Compound & Space group & Method & Result \\
\hline
NaRb2Te4U & P2/m, monoclinic & r2SCAN+rVV10 & field gradient Vzz (Na) 0.176 ×10²¹ V/m²; field gradient's asymmetry (Na) 0.56; quadrupole coupling size (Na) 0.441 MHz; highest NQR line (Na) 0.232 MHz \\
FO4RhS & P-1, triclinic & r2SCAN meta-GGA & field gradient Vzz (S) -1.00 ×10²¹ V/m²; field gradient's asymmetry (S) 0.74; quadrupole coupling size (S) 1.67 MHz; highest NQR line (S) 0.909 MHz; field gradient Vzz (F) 18.4 ×10²¹ V/m²; field gradient's asymmetry (F) 0.75 \\
Al9Ba2Ir3 & C2/c, monoclinic & r2SCAN meta-GGA & field gradient Vzz (Ba) -4.24 ×10²¹ V/m²; field gradient's asymmetry (Ba) 0.70; quadrupole coupling size (Ba) 24.2 MHz; highest NQR line (Ba) 13.1 MHz \\
RbYP2O7 & P21/c & r2SCAN meta-GGA & field gradient Vzz (Rb) -3.42 ×10²¹ V/m²; field gradient's asymmetry (Rb) 0.20; quadrupole coupling size (Rb) 11.0 MHz; highest NQR line (Rb) 5.55 MHz; field gradient Vzz (Y) 3.99 ×10²¹ V/m²; field gradient's asymmetry (Y) 0.79 \\
C3Hf2Nb4P3 & C2/c, monoclinic & r2SCAN meta-GGA & field gradient Vzz (Hf) -6.67 ×10²¹ V/m²; field gradient's asymmetry (Hf) 0.20; quadrupole coupling size (Hf) 543 MHz; highest NQR line (Hf) 116 MHz \\
CeIn2O8W & Cmmm, orthorhombic & r2SCAN meta-GGA & field gradient Vzz (W) -6.74 ×10²¹ V/m²; field gradient's asymmetry (W) 0.41 \\
AgAlLa & C2/m, monoclinic & r2SCAN meta-GGA & field gradient Vzz (Al) 1.47 ×10²¹ V/m²; field gradient's asymmetry (Al) 0.74; quadrupole coupling size (Al) 5.21 MHz; highest NQR line (Al) 1.44 MHz \\
GePd2Sm & Pnma, orthorhombic & r2SCAN meta-GGA & field gradient Vzz (Pd) -6.37 ×10²¹ V/m²; field gradient's asymmetry (Pd) 0.60; quadrupole coupling size (Pd) 102 MHz; highest NQR line (Pd) 28.7 MHz; field gradient Vzz (Ge) 5.06 ×10²¹ V/m²; field gradient's asymmetry (Ge) 0.88 \\
Al4Cu2Zr & P2_1/m, monoclinic & r2SCAN meta-GGA & field gradient Vzz (Zr) 5.01 ×10²¹ V/m²; field gradient's asymmetry (Zr) 0.52; quadrupole coupling size (Zr) 21.3 MHz; highest NQR line (Zr) 6.11 MHz \\
MoNb6Pt & Pm-3, cubic & r2SCAN meta-GGA & field gradient Vzz (Nb) 10.3 ×10²¹ V/m²; field gradient's asymmetry (Nb) 0.33; quadrupole coupling size (Nb) 79.4 MHz; highest NQR line (Nb) 13.1 MHz; field gradient Vzz (Mo) 0.00 ×10²¹ V/m²; field gradient Vzz (Pt) 0.00 ×10²¹ V/m² \\
InMg2Sr & Cmcm, orthorhombic & r2SCAN meta-GGA & field gradient Vzz (In) 6.05 ×10²¹ V/m²; field gradient's asymmetry (In) 0.54; quadrupole coupling size (In) 113 MHz; highest NQR line (In) 18.4 MHz \\
Bi2Cu2O4S2Zr & I4/mmm, tetragonal & r2SCAN meta-GGA & field gradient Vzz (Bi) -11.5 ×10²¹ V/m²; field gradient's asymmetry (Bi) 0.00; quadrupole coupling size (Bi) 117 MHz; highest NQR line (Bi) 19.6 MHz; field gradient Vzz (Cu) -0.89 ×10²¹ V/m²; field gradient's asymmetry (Cu) 0.00 \\